Simulation summary

WTi3Si3Ge in Pm by GGA-PBE -> volume of the unit cell 121.9 Å³, number of formula units Z 1
Pt3InC in Pm-3m, No. 221 by HSE -> unit cell volume (5 atoms) 74.48 Å³
VNi2Bi in Cmcm, No. 63 by r²SCAN -> cell volume V 275.0 Å³, number of atoms in the cell 16
Ta2WMoC3 in P3m1, No. 156 by GGA-PBE -> volume of the unit cell (Z = 1) 82.60 Å³, volume per atom 11.80 Å³
HfNiGa in P-62m, No. 189 by r²SCAN -> unit-cell volume (9 atoms) 135.8 Å³
Pt2Te in Cmcm, No. 63 by r2SCAN+D4 -> unit cell volume (12 atoms) 250.4 Å³, volume per atom 20.87 Å³
BaCu(SeO3)2 in C2/c by r²SCAN -> cell volume 664.8 Å³, number of formula units Z 4, volume per atom 16.62 Å³
Sc2MnCo2Sn in P-3m1, No. 164 by MACE-MPA-0 (machine-learned potential) -> unit cell volume (Z = 1) 93.50 Å³